First-principles data

Formula  Symmetry  Method  Remark  Result
MgRuZn  Imma, no. 74  r2SCAN meta-GGA  -  unit cell volume 188.2 Å³; number of formula units Z 4
pilsenite (Bi4Te3)  R-3m  PET-OMAD-S (machine-learned potential)  -  unit cell volume (hexagonal axes) 705.1 Å³; number of formula units Z 3
Pd2Zn3  P-3m1  r2SCAN meta-GGA  -  unit cell volume (5 atoms) 79.54 Å³; volume per atom 15.91 Å³
Mg$_6$Te$_5$S  Pm, no. 6  r2SCAN meta-GGA  -  unit cell volume (Z = 1) 380.1 Å³
Ba4EuPt3O12  C2/m  r2SCAN meta-GGA  -  unit cell volume 610.8 Å³; number of atoms in the cell 40
Cd$_3$Zn$_3$SeTe$_5$  P3m1, no. 156  HSE06 hybrid DFT  -  unit cell volume (Z = 1) 373.5 Å³; volume per atom 31.13 Å³
ZrSiO4  Cmmm  rigid-ion Morse (force field)  -  unit cell volume (Z = 2) 126.2 Å³
SrMnCl$_4$  I4$_1$/a, no. 88  r2SCAN+U+rVV10  -  unit cell volume (24 atoms) 621.4 Å³
TcBr3  P63/mcm  r2SCAN+rVV10  -  unit cell volume (8 atoms) 221.4 Å³
CsLiZrS$_3$  Cmcm, no. 63  HSEsol  -  unit cell volume 567.6 Å³; number of formula units Z 4; volume per atom 23.65 Å³
ZrGeSi  Cmcm  r2SCAN meta-GGA  -  unit cell volume (Z = 4) 210.1 Å³; volume per atom 17.51 Å³
CsAgNiF$_6$  Imma, no. 74  r2SCAN+U  -  unit cell volume 589.3 Å³; number of formula units Z 4; volume per atom 16.37 Å³
barite-type PbCrO$_4$  -  r2SCAN+rVV10  -  unit cell volume (Z = 4) 335.3 Å³; volume per atom 13.97 Å³
AgCu2S2O10  C2/m  PET-OMAD-S (machine-learned potential)  doubtful: a label or description may not fit the structure that was computed  unit cell volume (30 atoms) 368.7 Å³; volume per atom 12.29 Å³
SrPdBr$_6$  R-3m, no. 166  r2SCAN meta-GGA  -  unit cell volume (hexagonal axes) 820.7 Å³; number of formula units Z 3
In$_4$GaSb$_5$  I-4, no. 82  HSE06 hybrid DFT  -  unit cell volume 674.4 Å³; number of atoms in the cell 20
L12 Pt$_3$Ag  -  HSE06 hybrid DFT  -  unit cell volume (Z = 1) 62.10 Å³
tetragonal BaTiO$_3$  P4mm, no. 99  DFT (PBE)  -  unit cell volume (Z = 1) 66.48 Å³
Sr4Cl5F3  P-43m  PET-MAD-S 1.6 (machine-learned potential)  -  unit cell volume (12 atoms) 292.1 Å³; volume per atom 24.34 Å³
Ba3WO6  Fm-3m  HSE06 hybrid DFT  -  unit cell volume (Z = 4) 690.1 Å³; volume per atom 17.25 Å³
GaIrO$_4$  P2$_1$/c, no. 14  r2SCAN meta-GGA  -  unit cell volume 124.2 Å³; number of atoms in the cell 12
PdNi$_2$In  P4/mmm, no. 123  r2SCAN meta-GGA  -  unit cell volume (Z = 1) 55.37 Å³
CdGaBiTe2Se2  C2  DFT (PBEsol)  -  unit cell volume 382.5 Å³; number of atoms in the cell 14
Al$_5$PNAsSb$_2$  Cm, no. 8  r2SCAN meta-GGA  -  unit cell volume 428.9 Å³; number of atoms in the cell 20; volume per atom 21.44 Å³
PdAl$_4$  Ccce, no. 68  r2SCAN meta-GGA  -  unit cell volume (20 atoms) 346.8 Å³
Mg$_3$ZnO$_4$  P4/mmm, no. 123  rigid-ion Morse (force field)  -  unit cell volume 75.28 Å³; number of formula units Z 1; volume per atom 9.410 Å³
RbGeBrF3  Cm  r2SCAN meta-GGA  -  unit cell volume 522.0 Å³; number of atoms in the cell 24
SrCaMg4In2Sn2  Amm2  HSE12  -  unit cell volume 547.3 Å³; number of formula units Z 2
Sc$_2$Hf$_2$PdPt$_{11}$  I4/mmm, no. 139  MACE-MPA-0 (machine-learned potential)  -  unit cell volume 521.6 Å³; number of formula units Z 2; volume per atom 16.30 Å³
Pb$_2$MgN$_6$C$_6$O$_6$  R-3, no. 148  MACE-MPA-0 (machine-learned potential)  -  unit cell volume (hexagonal axes, Z = 3) 711.2 Å³
MgSiN$_2$  P-6m2, no. 187  PBE+D3(BJ)  -  unit cell volume (Z = 1) 51.55 Å³
β-quartz GeO$_2$  P6$_2$22, no. 180  DFT-LDA  -  unit cell volume 144.9 Å³; number of formula units Z 3